First-principles data

compound; symmetry; case; theory; remark; pair binding energy (energy released on pairing) for F_O^+1 + Mg_Hf^0 -> (F_O-Mg_Hf)^+1 [eV]
HfO2; Pca21; F on O's site next to Mg on Hf's site; DFT (r2SCAN); "the host may rearrange around F_O–Mg_Hf(+1); the host may rearrange around Mg_Hf(0)"; 0.65